monoclinic C₁₀H₁₀N₂NiS₈ (P2₁/c, no. 14)
functional: r²SCAN+rVV10
volume of the unit cell (Z = 2): 813.4 Å³
volume per atom: 13.12 Å³

tetragonal Ti₈GaN₄ (I4/m, no. 87)
functional: MACE-MPA-0 (machine-learned potential)
volume of the unit cell (Z = 2): 326.4 Å³
volume per atom: 12.56 Å³

B2 RhGa
functional: MACE-MPA-0 (machine-learned potential)
volume of the unit cell (2 atoms): 27.94 Å³

orthorhombic Mo₃CrC₃ (Amm2, no. 38)
functional: r2SCAN
volume of the unit cell: 153.9 Å³
number of formula units Z: 2

monoclinic K₃YAc₂Te₆ (C2/m, no. 12)
functional: r²SCAN+rVV10
volume of the unit cell (Z = 2): 932.4 Å³

tetragonal Pt₂AuAl (P4/mbm, no. 127)
functional: r2SCAN
volume of the unit cell: 122.4 Å³
number of formula units Z: 2

orthorhombic Hf₁₁Au₆N₆ (Pmmn, no. 59)
functional: r2SCAN
volume of the unit cell (Z = 2): 702.0 Å³
volume per atom: 15.26 Å³

wurtzite aluminum arsenide
functional: PBEsol
volume of the unit cell (4 atoms): 91.65 Å³

hexagonal NaHg₂O₂Br (P6₂22, no. 180)
functional: r2SCAN
volume of the unit cell: 369.4 Å³
number of atoms in the cell: 18

Al4Ga2N3P3 (Cm)
functional: BEEF-vdW
volume of the unit cell (24 atoms): 376.2 Å³
volume per atom: 15.67 Å³

rhombohedral NiGeO₃ (R-3, no. 148)
functional: HSE06
volume of the unit cell (hexagonal axes): 287.7 Å³
number of atoms in the cell: 30

cubic Fe₄AlGaO₈ (F-43m, no. 216)
functional: PBEsol
volume of the unit cell: 571.7 Å³
number of formula units Z: 4

InSb (P4/nmm)
functional: r2SCAN
remark: doubtful: it relaxed to a cell whose proportions differ from the given one's by over 8%
volume of the unit cell (4 atoms): 119.9 Å³
volume per atom: 29.97 Å³

monoclinic FeSeS (P2₁/c, no. 14)
functional: r2SCAN
volume of the unit cell (Z = 4): 179.3 Å³

tetragonal In₅AlN₆ (P-4m2, no. 115)
functional: GFN1-xTB (tight binding)
volume of the unit cell: 196.9 Å³
number of formula units Z: 1

Co2Ni2GeSi (P-6m2)
functional: MACE-MPA-0 (machine-learned potential)
volume of the unit cell: 67.33 Å³
number of formula units Z: 1
volume per atom: 11.22 Å³